DFT results

We ran r2SCAN+U and HSE06 on lanthanum magnesium molybdenum oxide (La2MgMoO6) (P2_1/c) and found that its strongest infrared line is 359 cm-1, its strongest infrared line's intensity is 931 km/mol, its total infrared intensity is 9598 km/mol and its highest polar longitudinal frequency is 679 cm-1.

We ran r²SCAN on calcium magnesium sulfide (CaMgS2) (R-3m) and found that its strongest infrared line is 233 cm-1, its strongest infrared line's intensity is 1333 km/mol, its total infrared intensity is 2042 km/mol and its highest polar longitudinal frequency is 379 cm-1.

When bismuth(III) carbonate (I2_13) is calculated with r²SCAN, the strongest infrared line is 1421 cm-1, the strongest infrared line's intensity is 7193 km/mol, the total infrared intensity is 13668 km/mol and the highest polar longitudinal frequency is 1526 cm-1.

When NiFeO3 (R3) is calculated with r2SCAN+U and HSE06, the strongest infrared line is 474 cm-1, the strongest infrared line's intensity is 949 km/mol, the total infrared intensity is 3478 km/mol and the highest polar longitudinal frequency is 618 cm-1.

We ran r2SCAN+rVV10 and HSE06 on silver manganese indium selenide (AgMn2InSe4) (I-42m) and found that its strongest infrared line is 225 cm-1, its strongest infrared line's intensity is 394 km/mol, its total infrared intensity is 1197 km/mol and its highest polar longitudinal frequency is 251 cm-1.

We ran r²SCAN on cesium zirconium molybdenum oxide (Cs2ZrMo3O12) (C2/c) and found that its strongest infrared line is 696 cm-1, its strongest infrared line's intensity is 5428 km/mol, its total infrared intensity is 15184 km/mol and its highest polar longitudinal frequency is 973 cm-1.

We ran r2SCAN+rVV10 and r2SCAN on InAlP2Se8 (P222) and found that its strongest infrared line is 363 cm-1, its strongest infrared line's intensity is 1225 km/mol, its total infrared intensity is 2509 km/mol and its highest polar longitudinal frequency is 481 cm-1.

We ran r2SCAN+U and HSE06 on yttrium copper iron oxide (Y2CuFeO6) (P2_1/c) and found that its strongest infrared line is 345 cm-1, its strongest infrared line's intensity is 1497 km/mol, its total infrared intensity is 9862 km/mol and its highest polar longitudinal frequency is 632 cm-1.

We ran r²SCAN on lithium triniobate (Cmcm) and found that its strongest infrared line is 497 cm-1, its strongest infrared line's intensity is 4617 km/mol, its total infrared intensity is 16520 km/mol and its highest polar longitudinal frequency is 1021 cm-1.

We ran r2SCAN+U and HSE06 on potassium tetrafluoromanganate(III) (P2_1/c) and found that its strongest infrared line is 637 cm-1, its strongest infrared line's intensity is 351 km/mol, its total infrared intensity is 1492 km/mol and its highest polar longitudinal frequency is 712 cm-1.

We ran r2SCAN+rVV10 and PBEsol+U on magnesium manganese telluride (MgMnTe2) (P-4m2) and found that its strongest infrared line is 239 cm-1, its strongest infrared line's intensity is 343 km/mol, its total infrared intensity is 802 km/mol and its highest polar longitudinal frequency is 292 cm-1.

We ran r2SCAN+rVV10 and r2SCAN on gallium aluminum selenide (Ga3AlSe4) (P6_3mc) and found that its strongest infrared line is 303 cm-1, its strongest infrared line's intensity is 458 km/mol, its total infrared intensity is 1328 km/mol and its highest polar longitudinal frequency is 418 cm-1.